r2SCAN+rVV10 with HSE06 band edges gives the tetragonal AgAlSe₂(101)/cubic CdSe(110) interface a valence offset (film less substrate) of 0.0752 eV and a conduction offset (film less substrate) of 0.997 eV.
r2SCAN+rVV10 with HSE06 band edges predicts that the hexagonal MnTe(112̄0)/cubic AlAs(110) interface, fit 3 has a valence offset (film less substrate) of 0.710 eV and a conduction offset (film less substrate) of -0.205 eV.
r2SCAN+rVV10 with HSE06 band edges predicts that the cubic SrTiO₃(100)/cubic RbF(100) interface has a valence offset (film less substrate) of 2.68 eV and a conduction offset (film less substrate) of -1.72 eV.
r2SCAN+rVV10 with HSE06 band edges gives P-3m1 CaMg2As2(0001) on Fd-3m La2Zr2O7(110) a valence offset (film less substrate) of 3.59 eV and a conduction offset (film less substrate) of -0.12 eV.
r2SCAN+rVV10 with HSE06 band edges gives the monoclinic ZrS₃(001)/orthorhombic MoO₃(100) interface a valence offset (film less substrate) of 2.56 eV and a conduction offset (film less substrate) of 1.32 eV.
r2SCAN+rVV10 with HSE06 band edges predicts that the cubic LaP(100)/cubic GaSb(100) interface has a valence offset (film less substrate) of -0.72 eV and a conduction offset (film less substrate) of -1.26 eV.
r2SCAN+rVV10 with HSE06 band edges predicts that P63/mmc MoS2(0001) on Pbcn CaB2O4(001) has a valence offset (film less substrate) of 1.42 eV and a conduction offset (film less substrate) of -4.36 eV.
r2SCAN+rVV10 with HSE06 band edges gives the hexagonal ZnO(112̄0)/tetragonal CuBSe₂(101) interface a valence offset (film less substrate) of -1.90 eV and a conduction offset (film less substrate) of -1.72 eV.
r2SCAN+rVV10 with HSE06 band edges predicts that the anti-Ruddlesden-Popper Ca₄P₂O(001)/cubic Ge(100) interface has a valence offset (film less substrate) of -1.37 eV and a conduction offset (film less substrate) of -0.00224 eV.
r2SCAN+rVV10 with HSE06 band edges predicts that the tetragonal AlInAs₂(112) [zincblende (110)]/orthorhombic Zn₂SnO₄(010) [spinel (110)] interface has a valence offset (film less substrate) of 2.15 eV and a conduction offset (film less substrate) of 0.74 eV.